Simulation summary

Task: estimate the r2SCAN+rVV10 with HSE06 band edges result for Li on Mg's site in MgCd3Se4 [P-43m] (in the growth that favours it most) (remark: further charges may be stable).
Answer: formation energy (charge +1, Fermi level at VBM) 1.13 eV, formation energy (charge 0, Fermi level at VBM) 1.04 eV and formation energy (charge -1, Fermi level at VBM) 1.42 eV

Task: estimate the HSE06 result for GaBPAs [Pmm2].
Answer: computed band-gap energy 0.9 eV